DFT results

compound & symmetry & method & remark & energy relative to the composition-weighted average of Rb$_{2}$Sn$_{2}$SbBi and Rb$_{2}$Ge$_{2}$SbBi in their P3m1 forms [meV/atom] \\
\hline
monoclinic Rb$_{2}$SnGeSbBi & Cm & rev-vdW-DF2 & doubtful: it includes the strain energy of another functional's geometry & 6.367 \\